* LaY4Sb5 (Immm): r2SCAN+rVV10 optical reflectivity R at 450 nm 38 %, optical reflectivity R at 550 nm 39 %, optical reflectivity R at 633 nm 39 %, optical reflectivity R at 650 nm 39 %